Calculated properties

Q: What does BEEF-vdW give for Ti2PdGe2 in P4/mbm?
A: The volume of the unit cell (Z = 2) is 161.0 Å³.

Q: What does PBE give for SnGe2N4 in Pm?
A: The cell volume V is 195.9 Å³, the number of formula units Z is 2 and the volume per atom is 13.99 Å³.

Q: What does PBEsol give for NbIr in P2$_1$/m?
A: The conventional cell volume (4 atoms) is 62.93 Å³.

Q: What does LDA give for RhRu$_7$ in Fm$\bar{3}$m?
A: The unit-cell volume is 421.6 Å³ and the number of atoms in the cell is 32.

Q: What does PBEsol give for Ga3Al2N2Sb3 in Cm?
A: The volume of the conventional unit cell (20 atoms) is 398.0 Å³ and the volume per atom is 19.90 Å³.

Q: What does r2SCAN give for NbAuSn$_2$ in P3$_1$21?
A: The unit cell volume is 757.8 Å³, the number of atoms in the cell is 36 and the volume per atom is 21.05 Å³.

Task: estimate the PET-OMat-S (machine-learned potential) result for Bi$_2$SiO$_5$ in Cmc2$_1$.
Answer: volume of the conventional unit cell (32 atoms) 462.9 Å³

Q: What does PET-OMat-S (machine-learned potential) give for La$_2$CoIn in Cmcm?
A: The unit cell volume (Z = 4) is 440.6 Å³.

Task: estimate the r2SCAN result for K5CuP2 in R-3m.
Answer: volume of the unit cell (hexagonal axes) 693.9 Å³, number of atoms in the cell 24 and volume per atom 28.91 Å³

Task: estimate the PBE result for fcc Au.
Answer: unit cell volume (4 atoms) 72.10 Å³

Task: estimate the BEEF-vdW result for indium gallium aluminum antimonide (InGaAl₆Sb₈) in Cm.
Answer: unit cell volume 1002 Å³ and number of formula units Z 2

Q: What does r2SCAN give for Ba$_6$La$_6$RhPd$_{24}$Zn$_8$ in Pm$\bar{3}$m?
A: The unit cell volume is 943.6 Å³, the number of atoms in the cell is 45 and the volume per atom is 20.97 Å³.

Task: estimate the r2SCAN+rVV10 result for Sr$_2$Fe$_2$O$_5$ in C2/c.
Answer: unit cell volume 465.1 Å³ and number of atoms in the cell 36

Task: estimate the r2SCAN+U result for CsVTcO5 in P21/m.
Answer: conventional cell volume 242.2 Å³ and number of atoms in the cell 16

Task: estimate the PBEsol result for AlB$_4$P$_4$Sb in Imm2.
Answer: unit cell volume 286.6 Å³, number of atoms in the cell 20 and volume per atom 14.33 Å³

Q: What does rVV10 give for C$_{16}$H$_{24}$F$_4$CuN$_2$ in C2?
A: The conventional cell volume is 817.7 Å³, the number of atoms in the cell is 94 and the volume per atom is 8.699 Å³.

Task: estimate the PBEsol result for Cs$_3$Bi$_7$Se$_{12}$ in Cm.
Answer: volume of the conventional unit cell (Z = 2) 1430 Å³

Q: What does PBEsol give for CuAgI$_2$ in P$\bar{4}$m2?
A: The volume of the unit cell (4 atoms) is 118.7 Å³.

Q: What does r2SCAN give for NaLaRu$_2$O$_6$ in R32?
A: The unit cell volume (hexagonal axes, Z = 3) is 350.7 Å³ and the volume per atom is 11.69 Å³.

Q: What does r2SCAN give for WNi2Si3 in Pmc21?
A: The volume of the conventional unit cell (12 atoms) is 153.6 Å³.

Task: estimate the MACE-MPA-0 (machine-learned potential) result for SnGe$_6$Si in Pm.
Answer: unit cell volume 194.2 Å³ and number of atoms in the cell 8

Q: What does r2SCAN+rVV10 give for Rb$_4$LiSc$_2$CuP$_4$ in P$\bar{4}$2m?
A: The unit cell volume is 303.6 Å³ and the number of formula units Z is 1.

Q: What does PBE give for zincblende InSb in F$\bar{4}$3m?
A: The unit-cell volume (Z = 4) is 292.2 Å³.

Task: estimate the MACE-MPA-0 (machine-learned potential) result for Pd$_4$Pt$_4$SiGe$_3$ in I4mm.
Answer: unit cell volume (24 atoms) 383.3 Å³

Q: What does PET-MAD-S 1.6 (machine-learned potential) give for Cu$_2$ZnSnSe$_3$S in Cm?
A: The cell volume V is 356.7 Å³, the number of formula units Z is 2 and the volume per atom is 22.29 Å³.

Task: estimate the r2SCAN result for In3Hf6N4 in P-6m2.
Answer: volume of the conventional unit cell 205.7 Å³ and number of formula units Z 1

Task: estimate the PBEsol result for GaSb3As4 in R3m.
Answer: volume of the conventional unit cell (hexagonal axes) 730.6 Å³ and number of atoms in the cell 24

Task: estimate the SOGGA result for Rb2SrCr2O8 in R-3m.
Answer: unit-cell volume (hexagonal axes) 609.8 Å³ and number of formula units Z 3

Task: estimate the r2SCAN result for AgZnF$_5$ in P$\bar{1}$.
Answer: unit cell volume (14 atoms) 190.0 Å³

Q: What does r2SCAN+D4 give for GeAs$_2$ in Pbam?
A: The volume of the conventional unit cell is 580.1 Å³ and the number of atoms in the cell is 24.

Q: What does r2SCAN give for KCu$_3$S$_2$ in P$\bar{3}$m1?
A: The conventional cell volume (Z = 1) is 139.1 Å³ and the volume per atom is 23.18 Å³.

Task: estimate the LDA result for Hf$_2$NbMo$_3$ in R$\bar{3}$m.
Answer: cell volume V (hexagonal axes, 18 atoms) 315.6 Å³